First-principles data

Task: estimate the HSE06 result for orthorhombic Ga2CaO4 (Pna21).
Answer: magnetic moment 0.00 μB/atom

Task: estimate the HSE06 result for the (001) surface plane of monoclinic Sn5MnSe6 (C2/m) (a half-occupied layer of Sn termination above Se, from the bulk band edges).
Answer: surface electron affinity 3.67 eV

Task: estimate the r2SCAN with HSE06 band edges result for Y_Ca in rhombohedral Ca3N2 (R-3c) (in the growth that favours it most) (remark: further charges may be stable).
Answer: formation energy with Fermi level at valence band top (charge +1) -0.93 eV and formation energy with Fermi level at valence band top (charge 0) 0.77 eV

Q: What does r2SCAN give for rhombohedral Sc2Zn2O5 (R3m)?
A: The bulk modulus is 161 GPa.